When Sr2Mg3 in Fdd2 is calculated with r²SCAN, the D(E_F) is 0.78 per eV per atom.
We ran r²SCAN on Ti2TaMo in F-43m and found that its D(E_F) is 0.99 per eV per atom.
We ran r²SCAN on V2Pd8Ge in Immm and found that its D(E_F) is 0.67 per eV per atom.
When NiAuIn2 in Imm2 is calculated with r²SCAN, the D(E_F) is 0.42 per eV per atom.
When Na3Li4Sn2 in P-3m1 is calculated with r²SCAN, the D(E_F) is 0.27 per eV per atom.
When Sc3O2N in Immm is calculated with r²SCAN, the D(E_F) is 0.30 per eV per atom.
When Cu5ZnGa2 in P4/mmm is calculated with r²SCAN, the D(E_F) is 0.23 per eV per atom.
When CaCu2Ge2 in P4/nmm is calculated with r²SCAN, the D(E_F) is 0.35 per eV per atom.
We ran r²SCAN on Ni4TiS4 in I-42m and found that its D(E_F) is 0.69 per eV per atom.
When NbNiRuRh in Pmmm is calculated with r²SCAN, the D(E_F) is 0.76 per eV per atom.
When NbRh4Pt4 in I4/mmm is calculated with r²SCAN, the D(E_F) is 0.79 per eV per atom.
We ran r²SCAN on Mg2Co3Sb in R-3m and found that its D(E_F) is 0.42 per eV per atom.
When Pd5Zn in R32 is calculated with r²SCAN, the D(E_F) is 1.35 per eV per atom.
We ran r²SCAN on La2Pd3Cu in Pmm2 and found that its D(E_F) is 0.43 per eV per atom.
When ScRh4Al3 in P4/mmm is calculated with r²SCAN, the D(E_F) is 0.23 per eV per atom.
We ran r²SCAN+rVV10 on RbYAuTe3 in Cmcm and found that its D(E_F) is 0.47 per eV per atom.